crystal & space group & case & method & cutoff frequency for 50% of the phonon heat transport [cm-1] & cutoff frequency for 90% of the phonon heat transport [cm-1] \\
\hline
Ba₆TeSe₃S₂ & C2/m, No. 12 & temp. 600 K & r²SCAN+rVV10 & 36 & 79 \\
Sr2SiSe4 & Ama2 & at 300 K & r²SCAN+rVV10 & 33 & 149 \\
AgGaSnSe₄ (silver gallium tin selenide) & I4̄, No. 82 & temp. 600 K & r²SCAN+rVV10 & 23 & 55 \\
1T-PtSe₂ & P3̄m1, No. 164 & temp. 300 K & r²SCAN+rVV10 & 72 & 128 \\
HoCrTeO₆ & P3̄1c, No. 163 & temp. 300 K & r²SCAN+U & 71 & 216 \\
K2Cd2O3 & P21/c & at 300 K & r²SCAN & 73 & 362 \\
CaZnOS & Pnma, No. 62 & temp. 300 K & r²SCAN & 52 & 154 \\
PdSO₄ & C2/c, No. 15 & temp. 600 K & r²SCAN & 46 & 162 \\
CdGaON & Pca21 & at 600 K & r²SCAN & 54 & 184 \\
Mg₃Te₂Se & Cc, No. 9 & temp. 300 K & r²SCAN+rVV10 & 34 & 79 \\
Ca₂Mg₂GeSi & P4mm, No. 99 & temp. 600 K & r²SCAN & 74 & 179 \\
Fe₅O₈ (iron oxide) & C2/m, No. 12 & temp. 300 K & r²SCAN+U & 74 & 221 \\
CdAsP & I2₁2₁2₁, No. 24 & temp. 600 K & r²SCAN & 31 & 96 \\
Mg₂Co₃CrS₈ (magnesium cobalt chromium sulfide) & R3̄m, No. 166 & temp. 300 K & r²SCAN & 66 & 178 \\
TaRhSn & F-43m & at 300 K & r²SCAN & 71 & 151 \\
Cs₂SrPuO₆ (cesium strontium plutonium oxide) & Fm3̄m, No. 225 & temp. 300 K & r²SCAN & 46 & 298 \\
CuTa₂O₆ (copper tantalum oxide) & P1̄, No. 2 & temp. 300 K & r²SCAN & 62 & 234 \\
TlTmTe₂ (thallium thulium telluride) & R3̄m, No. 166 & temp. 300 K & r²SCAN+rVV10 & 29 & 105 \\
alpha-BiTaO₄ & - & temp. 300 K & r²SCAN & 56 & 273 \\
CaMnO3 & R-3 & at 600 K & r²SCAN+U & 78 & 249 \\
BaCaSnSb₂ (barium calcium tin antimonide) & Cmc2₁, No. 36 & temp. 300 K & r²SCAN+rVV10 & 25 & 73 \\
Ba3Fe3TaSi2O14 & P321 & at 300 K & r²SCAN+U & 44 & 212 \\
HgAl2Te4 & I-4 & at 300 K & r²SCAN+rVV10 & 21 & 65 \\
CeSF & P4/nmm & at 300 K & r²SCAN & 66 & 192 \\